{"compound": "Fe9ZrSc2", "space_group": "R-3m", "method": "r2SCAN meta-GGA", "Fe–Fe nearest-neighbor distance [Å]": 2.44, "nearest-neighbour Zr–Fe distance [Å]": 2.86, "nearest-neighbour Sc–Fe distance [Å]": 2.87}
{"compound": "tetragonal CaTiO3", "space_group": "I4/mcm", "method": "r2SCAN meta-GGA", "nearest-neighbour Ti–O distance [Å]": 1.94, "nearest-neighbour Ca–O distance [Å]": 2.43}